DFT results

[r2SCAN meta-GGA] triclinic CoNiAl12 intermetallic (space group P-1), -1.2% uniaxial deformation along [001]: longest center-to-vertex distance in the Al coordination polyhedron = 2.961 Å